Computed values

[HSE06] Nb2Rh2InBi [I-42d]: calculated bandgap = 0.96 eV
[PBEsol] alpha-MgSO4: calculated bandgap = 5.63 eV
[r2SCAN] Ti6PdC4 [Cmcm]: calculated bandgap = 0.00 eV
[r²SCANh] Re3CoOs [No. 11]: calculated bandgap = 0.00 eV
[HSE06] YMn2GeSi [No. 107], (1 0 0) face, film thickness 3.9 Å: calculated bandgap = 0.00 eV
[r2SCAN] Sr2RuAlO6 [No. 225], (001) biaxial strain, ε = +1.5% (remark: not the ground state): calculated bandgap = 0.52 eV
[Hartree-Fock] ZnHfO3 [No. 161]: calculated bandgap = 14.32 eV
[HSE06] SnTe2 [I-42d]: calculated bandgap = 0.97 eV
[r2SCAN] NbO2 [No. 14]: calculated bandgap = 0.37 eV [expt.: NbO2 (I41/a): band gap 0.88 eV]
[r²SCAN+rVV10] RuGe2 [C2/m], +0.5% uniaxial strain along [100]: calculated bandgap = 0.00 eV
[HSE06] RbB2PO6 [No. 122]: calculated bandgap = 7.95 eV
[HSE06] Ba2Ge2AsP3 [No. 5]: calculated bandgap = 1.03 eV